DFT results

| Formula | Symmetry | Method | Result |
|---|---|---|---|
| Sb2SeS2 | R-3m | r2SCAN and r2SCAN+rVV10 | optical dielectric constant 17.4; vibrational part of the static dielectric constant 176; n 4.17; birefringence 1.339; reflectivity below the band gap 0.376; electronic dipole polarizability 25.5 Å³ per formula unit |
| LiAl(PO4)(OH) | P-1 | r2SCANh | optical dielectric constant 2.59 |